First-principles data

r2SCAN+rVV10 run on trigonal ZrAg2Cl6 in P-31m finished: unit cell volume (9 atoms) = 214.8 Å³
r2SCAN run on trigonal Be7Co2Si2 in P3m1 finished: unit cell volume = 95.70 Å³, number of formula units Z = 1
r2SCAN run on monoclinic SiSe2O6 in P21/c finished: unit cell volume = 217.4 Å³, number of formula units Z = 2
r2SCAN run on hexagonal Pb2Rh3La in P6/mmm finished: unit cell volume (Z = 1) = 127.1 Å³
HSE06+D3 run on rhombohedral LuI3 in R-3 finished: unit cell volume (hexagonal axes, Z = 6) = 923.0 Å³
PET-OMAD-S (machine-learned potential) run on rhombohedral ZnSnTe2 in R-3m finished: unit cell volume (hexagonal axes, Z = 3) = 316.7 Å³
HSE06 run on Sr3MoN4 in Pbca finished: unit cell volume (Z = 8) = 1178 Å³
PBEsol run on V5Ru3 in P4/mmm finished: unit cell volume = 104.0 Å³, number of formula units Z = 1, volume per atom = 13.00 Å³